Computed values

r²SCAN+rVV10 gives AgMg(110) on SnO2(110) (rutile structure) (remark: this method failed its lab check) a work of separation of 2.01 J/m², a work of adhesion (at most twice the metal's surface energy) of 2.01 J/m² and a contact angle of 32 degrees.

DFT (r2SCAN) predicts that hexagonal Zn3Pt2NiHf3 (#189) has a mean interband ε2 from 800 to 2500 nm of 37.

PET-OMAD-S (machine-learned potential) gives tetragonal In2BaTe4 (#125) a lowest optical phonon at the zone centre (negative if imaginary) of 31.18 cm⁻¹, a mean lattice thermal conductivity at 300 K of 1.181 W/(m K), a lattice thermal conductivity across the c axis at 300 K of 0.969 W/(m K), a lattice thermal conductivity along the c axis at 300 K of 1.604 W/(m K) and a mean lattice thermal conductivity at 300 K with a single isotope of each element of 1.187 W/(m K).

r²SCAN with HSE06 band edges gives nitrogen incorporated on the oxygen sublattice in Pt2Bi2O7 pyrochlore (Wyckoff site 48f, x = 0.42, y = 0.12, z = 0.12, chemical potentials fixed by the decomposition phases) a formation energy with Fermi level at valence band top (charge 0) of 3.49 eV and a formation energy with Fermi level at valence band top (charge -1) of 3.75 eV.